Computed values

Formula & Space group & Functional & Result \\
\hline
orthorhombic indium(III) arsenate & Cmcm, No. 63 & PBEsol & conventional cell volume (24 atoms) 316.9 Å³ \\
CsNaSiS3 & P-1 & r²SCAN+rVV10 & conventional cell volume (12 atoms) 327.7 Å³; volume per atom 27.31 Å³ \\
trigonal ZrSSe & P-3m1, No. 164 & PET-OMat-S+D3(BJ) (machine-learned potential) & conventional cell volume 138.5 Å³; number of atoms in the cell 6 \\
rhombohedral titanium mononitride & R3m, No. 160 & MACE-MPA-0 (machine-learned potential) & conventional cell volume (hexagonal axes) 116.3 Å³; number of formula units Z 6 \\